Crystal, Symmetry, Theory, Result
Tl5AsSe4Br2, Amm2, r²SCAN+rVV10, "electrons per atom (filled shells, Tl 6s) 1.9; band centre from the valence band top (filled shells, Tl 6s) -4.44 eV; electrons per atom (filled shells, Tl 6p) 1.0; electrons per atom (filled shells, As 4s) 1.5; band centre from the valence band top (filled shells, As 4s) -12.48 eV; electrons per atom (filled shells, As 4p) 2.9"
DyAsSe, Pnma, r²SCAN, "electrons per atom (filled shells, Dy 5d) 2.0; electrons per atom (filled shells, As 4s) 1.7; band centre from the Fermi level (filled shells, As 4s) -10.83 eV; electrons per atom (filled shells, As 4p) 3.4; electrons per atom (filled shells, Se 4p) 4.6; band centre from the Fermi level (filled shells, Se 4p) -2.76 eV"
La2AuZn4Ge3, P-4m2, r²SCAN, "electrons per atom (filled shells, La 5d) 2.4; band centre from the Fermi level (filled shells, La 5d) -2.77 eV; electrons per atom (filled shells, La 4f) 0.2; band centre from the Fermi level (filled shells, La 4f) -1.87 eV; electrons per atom (filled shells, Au 5d) 9.6; band centre from the Fermi level (filled shells, Au 5d) -4.97 eV"
MgNi3Al9, C2/m, r²SCAN, "electrons per atom (filled shells, Ni 3d) 8.9; band centre from the Fermi level (filled shells, Ni 3d) -2.61 eV; electrons per atom (filled shells, Al 3p) 2.4; band centre from the Fermi level (filled shells, Al 3p) -4.38 eV"